Calculated properties

Compound & Space group & Functional & Result \\
\hline
TlCrTe2 & P-3m1 & r²SCAN+SOC & orbital moments (spins along a, Tl) 0.001 μB \\
cubic V-Al-Sn compound V$_6$AlSn & Pm$\bar{3}$ & r²SCAN+SOC & orbital moments (spins along [111], V) -0.019 μB; orbital moments (spins along [2 −1 −1], V) -0.020 μB \\
cubic Mn-Pd-Au-Al compound MnPdAuAl & F$\bar{4}$3m & r²SCAN+SOC & orbital moments (spins along a, Mn) -0.004 μB; orbital moments (spins along a, Pd) 0.008 μB; orbital moments (spins along a, Au) 0.026 μB \\
KY2MnO5 & Immm & r²SCAN+SOC & orbital moments (spins along b, Mn) -0.019 μB \\
Y2CrIr3 & R-3m & r²SCAN+SOC & orbital moments (spins along c, Y) -0.002 μB; orbital moments (spins along a, Cr) 0.021 μB \\
hexagonal LaCrGe$_3$ (lanthanum chromium germanide) & P6$_3$/mmc & r²SCAN+SOC & orbital moments (spins along a, La) -0.002 μB \\
cubic Ti-Ni-Pt compound TiNi$_4$Pt & F$\bar{4}$3m & r²SCAN+SOC & orbital moments (spins along a, Ti) -0.006 μB; orbital moments (spins along a, Ni) 0.014 μB; orbital moments (spins along a, Pt) 0.056 μB \\
tetragonal Zr-Fe compound Zr$_4$Fe & I4/m & r²SCAN+SOC & orbital moments (spins along c, Zr) -0.005 μB \\